* Bi3 Sb1 Y4 in #221: r²SCAN atomic volume 31.2 A^3/atom